First-principles data

| Compound | Space group | Functional | Result |
|---|---|---|---|
| Ni3PtAl4 | P4/mmm | DFT (r2SCAN) | states at Fermi level with spin-orbit coupling 0.39 per eV per atom; cohesive energy with spin-orbit coupling 4.89 eV/atom |
| Ta5Mo3 | P4/mmm | DFT (r2SCAN) | states at Fermi level with spin-orbit coupling 0.86 per eV per atom |
| ordered In3.5Ga0.5Bi | C2/c | r²SCAN+rVV10 | states at Fermi level with spin-orbit coupling 0.41 per eV per atom |
| RhPtGa | Pnma | DFT (r2SCAN) | states at Fermi level with spin-orbit coupling 0.61 per eV per atom |
| Mn4AuC2As | P-6m2 | DFT (r2SCAN) | states at Fermi level with spin-orbit coupling 0.14 per eV per atom |
| Hf4InGe7 | I-4m2 | DFT (r2SCAN) | states at Fermi level with spin-orbit coupling 0.23 per eV per atom |
| Pt2Cu5Au | I4/mmm | DFT (r2SCAN) | states at Fermi level with spin-orbit coupling 0.32 per eV per atom |
| La3Cu4Au2 | C2/m | DFT (r2SCAN) | states at Fermi level with spin-orbit coupling 0.63 per eV per atom |
| Sr2MgPt4Al3 | P-4m2 | DFT (r2SCAN) | states at Fermi level with spin-orbit coupling 0.43 per eV per atom |
| Mg2In3Sn2 | P-1 | DFT (r2SCAN) | states at Fermi level with spin-orbit coupling 0.42 per eV per atom |
| Na2RaPb4 | I4/mmm | DFT (r2SCAN) | states at Fermi level with spin-orbit coupling 0.53 per eV per atom |
| In5Bi | Cmmm | DFT (r2SCAN) | states at Fermi level with spin-orbit coupling 0.43 per eV per atom |
| Zr3Ir2CuZn2Al | Amm2 | DFT (r2SCAN) | states at Fermi level with spin-orbit coupling 0.58 per eV per atom; cohesive energy with spin-orbit coupling 5.14 eV/atom |
| CsHg | P-1 | DFT (r2SCAN) | states at Fermi level with spin-orbit coupling 0.76 per eV per atom |
| Pd2Pt3In2 | C2/m | DFT (r2SCAN) | states at Fermi level with spin-orbit coupling 0.52 per eV per atom |
| SrMgSn2 | P4/mmm | DFT (r2SCAN) | states at Fermi level with spin-orbit coupling 0.37 per eV per atom |